DFT results

Ba3Zr2VO9 (#12) by r²SCAN+U and HSE06 -> highest polar longitudinal frequency 791 cm-1
CaPu(PO4)2 (#12) by DFT (r2SCAN) -> energy above hull 67 meV/atom, cohesive energy 5.86 eV/atom, density 4.88 g/cm³
Pt3Ag (#12) by HSEsol -> density of states within about 0.4 eV of the Fermi level 0.711 states/eV per atom
Pt4Ga3Ge (#6) by DFT (r2SCAN) -> energy of formation -0.66 eV per atom
HgScTc2O8 (#164) by hybrid DFT (HSE06) -> computed gap of one spin 1.70 eV
LiBa3Mo2O9 (P-3m1) by r²SCAN+U -> volume 13.5 Å³ per atom
Sn4AsSe3 (R-3m) by r²SCAN+rVV10 -> net moment 0.00 μB per atom
Y0.7Tb0.3O1.09N0.27/4H-SiC interface by DFT (r2SCAN) (remark: a learned potential made the glass) -> insulator density 5.686 g/cm³, insulator's optical permittivity 4.288
WRhPt2 (Pmmn) by DFT (r2SCAN) -> mean Bader charge (W) 1.33 e, mean Bader charge (Rh) -0.20 e, mean Bader charge (Pt) -0.56 e
Sr2LaTaN4 (Pmn21), at 300 K by DFT (r2SCAN) -> lattice thermal conductivity within one 100 nm grain (a) 4.7 W/(m K), lattice thermal conductivity within one 100 nm grain (b) 3.0 W/(m K), lattice thermal conductivity within one 100 nm grain (c) 6.1 W/(m K)
NbTiC2 (P4/mmm), on the lattice of ZrTiC2 by hybrid DFT (HSE06) -> computed band gap 0.00 eV
KNaS (#62), CB electrons by r²SCAN + SOC -> Seebeck coefficient at 900 K (doping 1e+18 per cm³) -489 μV/K, Seebeck coefficient at 900 K (doping 1e+19 per cm³) -294 μV/K, Seebeck coefficient at 900 K (doping 1e+20 per cm³) -122 μV/K
Tl2HfBr6 (#148) by r²SCAN+rVV10 -> volume 31.5 Å³ per atom
ZnScGaO4 (#160), temperature: 300 K by DFT (r2SCAN) -> lattice thermal conductivity 14 W/(m K), isotopically pure lattice thermal conductivity 15 W/(m K), lattice thermal conductivity in 100 nm grains 8.0 W/(m K), lattice thermal diffusivity 5.1 mm²/s, isochoric heat capacity 2.82 MJ/(m³ K), heat capacity weighted anharmonic linewidth percent of frequency 2.0
YIrGaAl4 (#123) by DFT (r2SCAN) -> reflectance (450 nm) 53 %, reflectance (550 nm) 50 %, reflectance (633 nm) 49 %, reflectance (650 nm) 50 %
CuSnAs2 (#122) by DFT (r2SCAN) (remark: metallic, and in good metals electrons carry most of the heat) -> bulk over shear modulus 4.56, longitudinal sound speed 3.90 km/s, transverse sound speed 1.61 km/s, mean sound speed 1.82 km/s, Debye temperature 188 K, minimum lattice thermal conductivity 0.48 W/(m K)